Simulation summary

orthorhombic Pd2HfO6 (No. 60) by r2SCAN => net magnetic moment 0.00 μB per atom
tetragonal Hf7Sn8TaF48 (No. 139) by r2SCAN0 (remark: the magnetic order is undecided) => net magnetic moment 0.02 μB per atom
LaMg3N3 (P2/c) by r2SCAN => net magnetic moment 0.00 μB per atom
Sr2Ru3O10 (P-1) by r2SCAN => net magnetic moment 0.00 μB per atom